Simulation summary

r²SCAN+rVV10 gives C$_{4}$H$_{9}$N$_{4}$Sb in P-1 an elastic constant C$_{11}$ of 12.7 GPa, an elastic constant C$_{12}$ of 8.0 GPa, an elastic constant C$_{13}$ of 8.9 GPa, an elastic constant C$_{22}$ of 19.4 GPa, an elastic constant C$_{23}$ of 9.0 GPa and an elastic constant C$_{33}$ of 15.3 GPa.